According to PBEsol+SOC, Os2NpSi2 (space group I4/mmm) has a total magnetic moment of 2.60 μB per formula unit. At the r2SCAN level, tetragonal VPbO3 shows a magnetic moment of 0.00 μB per formula unit.